Simulation summary

Compound  Symmetry  Theory  Result
Ge3C  P3m1  DFT-LDA  unit cell volume (8 atoms) 132.9 Å³
Cs1 Rb2 Sb1 Se4  I-4  r2SCAN+rVV10  unit cell volume 669.4 Å³; number of atoms in the cell 16